Calculated properties

Compound  Space group  Functional  Result
BaYMnTe4  P21/m  r²SCAN+rVV10  electron effective mass m* 0.17 m₀
Al2Cr2V3  #166  r²SCAN + spin-orbit coupling  MAE/V -0.31 MJ/m³; E_MAE -0.037 meV per magnetic atom; total spin magnetisation (μ₀M_spin) 0.15 T
AmBe2K2F8  #166  DFT (r2SCAN)  energy above the convex hull 0.0 meV per atom; cohesive energy 4.92 eV per atom; volumetric mass density 4.72 g/cc; energy of formation including the spin-orbit interaction -3.462 eV per atom
Fm-3m ScSe(100) on Pnma Ni2Si(001)  -  r²SCAN+rVV10  separation work 2.15 J/m2; shortest nearest-neighbor distance across the interface 2.45 Å; contact potential difference Φ(film) − Φ(substrate) -0.961 eV